Calculated properties

r²SCAN+rVV10 shifted to the HSE06 gap predicts that RbLiPdCl6 (rubidium lithium palladium chloride) (space group P312) has a threshold energy for direct absorption of 1 per micrometer of 2.86 eV, a theoretical onset–gap separation (E_onset − E_gap) of 0.04 eV, a threshold energy for direct absorption of 10 per micrometer of 2.96 eV, an α at 589 nm (direct transitions only) of 0.00 per μm and a photovoltaic efficiency limit of a 0.5 μm film from direct optical transitions of 6.2 %.

r²SCAN shifted to the HSE06 gap predicts that sodium europium molybdate (space group I-4) has a threshold energy for direct absorption of 1 per micrometer of 3.11 eV, a theoretical onset–gap separation (E_onset − E_gap) of 0.05 eV, a threshold energy for direct absorption of 10 per micrometer of 3.20 eV, an α at 589 nm (direct transitions only) of 0.00 per μm and a photovoltaic efficiency limit of a 0.5 μm film from direct optical transitions of 3.5 %.

r²SCAN+rVV10 shifted to the HSE06 gap gives MoRb2O2S2 (space group C2/c) a threshold energy for direct absorption of 1 per micrometer of 3.15 eV, a theoretical onset–gap separation (E_onset − E_gap) of 0.24 eV, a threshold energy for direct absorption of 10 per micrometer of 3.20 eV, an α at 589 nm (direct transitions only) of 0.00 per μm and a photovoltaic efficiency limit of a 0.5 μm film from direct optical transitions of 2.8 %.

r²SCAN+rVV10 shifted to the HSE06 gap predicts that Cs6HBr2Cl3 (space group C2/m) has a threshold energy for direct absorption of 1 per micrometer of 4.50 eV, a theoretical onset–gap separation (E_onset − E_gap) of 0.30 eV, a threshold energy for direct absorption of 10 per micrometer of 4.97 eV, an α at 589 nm (direct transitions only) of 0.00 per μm and a photovoltaic efficiency limit of a 0.5 μm film from direct optical transitions of 0.0 %.

r²SCAN+rVV10 shifted to the HSE06 gap predicts that C14H12F2N4S2 (space group P-1) has a threshold energy for direct absorption of 1 per micrometer of 3.84 eV, a theoretical onset–gap separation (E_onset − E_gap) of 0.03 eV, a threshold energy for direct absorption of 10 per micrometer of 3.93 eV, an α at 589 nm (direct transitions only) of 0.00 per μm and a photovoltaic efficiency limit of a 0.5 μm film from direct optical transitions of 0.2 %.

r²SCAN+rVV10 shifted to the HSE06 gap gives ScYH2Br4 (space group P-6m2) a threshold energy for direct absorption of 1 per micrometer of 3.76 eV, a theoretical onset–gap separation (E_onset − E_gap) of 0.00 eV, a threshold energy for direct absorption of 10 per micrometer of 3.78 eV, an α at 589 nm (direct transitions only) of 0.00 per μm and a photovoltaic efficiency limit of a 0.5 μm film from direct optical transitions of 0.4 %.

r²SCAN+rVV10 shifted to the HSE06 gap predicts that RbC2N2I3 (space group Pmmn) has a threshold energy for direct absorption of 1 per micrometer of 4.31 eV, a theoretical onset–gap separation (E_onset − E_gap) of 0.32 eV, a threshold energy for direct absorption of 10 per micrometer of 4.39 eV, an α at 589 nm (direct transitions only) of 0.00 per μm and a photovoltaic efficiency limit of a 0.5 μm film from direct optical transitions of 0.0 %.

r²SCAN+rVV10 shifted to the HSE06 gap predicts that ordered Mg0.5Zn0.5Te (space group I-42d) has a threshold energy for direct absorption of 1 per micrometer of 2.83 eV, a theoretical onset–gap separation (E_onset − E_gap) of 0.04 eV, a threshold energy for direct absorption of 10 per micrometer of 3.64 eV, an α at 589 nm (direct transitions only) of 0.00 per μm and a photovoltaic efficiency limit of a 0.5 μm film from direct optical transitions of 6.4 %.